{"formula": "tetragonal lead dioxide (PbO₂)", "sg": "I4₁/amd", "xc": "MACE-MPA-0 (machine-learned potential)", "unit cell volume (12 atoms) [Å³]": 199.7}
{"formula": "ZrAl3-type Pd₃In", "xc": "PET-OMat-S (machine-learned potential)", "conventional cell volume [Å³]": 262.9, "number of formula units Z": 4, "volume per atom [Å³]": 16.43}
{"formula": "rhombohedral La₃Au₃Sb₂AsH₃", "sg": "R3", "xc": "SCAN", "volume of the unit cell (hexagonal axes, Z = 3) [Å³]": 712.0, "volume per atom [Å³]": 19.78}
{"formula": "monoclinic CdMnTe₂", "sg": "Cm", "xc": "PBEsol", "unit cell volume (Z = 2) [Å³]": 253.7}
{"formula": "AuCuIn8", "sg": "C222", "xc": "PBE", "volume of the unit cell (Z = 2) [Å³]": 498.4}
{"formula": "tetragonal Ta₅Sn₄", "sg": "P4/m", "xc": "r2SCAN", "cell volume V [Å³]": 186.1, "number of atoms in the cell": 9}
{"formula": "monoclinic C₁₈H₁₄Cl₂N₂Pd", "sg": "C2/c", "xc": "r2SCAN+rVV10", "cell volume [Å³]": 1538, "number of formula units Z": 4}
{"formula": "zinc-blende gallium phosphide", "xc": "revPBE", "cell volume V [Å³]": 173.4, "number of formula units Z": 4}
{"formula": "tetragonal La₅ScIn₂N₂", "sg": "I4/mmm", "xc": "TM", "unit-cell volume [Å³]": 500.6, "number of atoms in the cell": 20}
{"formula": "tetragonal Nb₇Ta", "sg": "I4/mmm", "xc": "PET-MAD-S 1.6 (machine-learned potential)", "unit-cell volume (16 atoms) [Å³]": 291.8, "volume per atom [Å³]": 18.23}
{"formula": "tetragonal V₂Sn", "sg": "I4/mmm", "xc": "PBEsol", "cell volume V [Å³]": 92.25, "number of atoms in the cell": 6, "volume per atom [Å³]": 15.38}
{"formula": "orthorhombic molybdenum diiodide (MoI₂)", "sg": "Cmce", "xc": "HSE06+D3", "volume of the unit cell [Å³]": 2327, "number of atoms in the cell": 72}
{"formula": "orthorhombic SrCa₂Se₃", "sg": "Immm", "xc": "r2SCAN+rVV10", "unit cell volume (Z = 2) [Å³]": 328.1}
{"formula": "TlBiO2Cl2", "sg": "Pmmn", "xc": "r2SCAN", "unit cell volume (Z = 2) [Å³]": 247.9}
{"formula": "hexagonal La₃Ag₂NiSn₃", "sg": "P6̄2m", "xc": "HSE06", "unit-cell volume [Å³]": 223.0, "number of formula units Z": 1, "volume per atom [Å³]": 24.78}
{"formula": "orthorhombic HfTiIr₄Ga₂", "sg": "Cmmm", "xc": "PBEsol", "unit cell volume [Å³]": 236.3, "number of formula units Z": 2}